DFT results

* Sc5Ir4In [P4/mmm, no. 123]: DFT (r2SCAN) volume 17.9 Å³/atom
* W3VCN [Imm2, no. 44], biaxial ε_∥ = +3%, (010) plane: HSE12s volume 12.1 Å³/atom
* CsLuO2 [P6_3/mmc, no. 194]: r2SCAN+D3(BJ)-ATM volume 17.5 Å³/atom
* Ti9In2GaN3 [P-3m1, no. 164]: DFT-PBEsol volume 14.0 Å³/atom
* HfRuRhIn [F-43m, no. 216]: DFT-PBEsol volume 16.2 Å³/atom
* Ag3CuCl8 [C2/m, no. 12]: r2SCAN+rVV10 volume 23.3 Å³/atom
* Zn3V2O8 [Cmce]: DFT (r2SCAN) volume 11.1 Å³/atom
* CsK2BS3 [Pmmn, no. 59]: r2SCAN+rVV10 volume 30.5 Å³/atom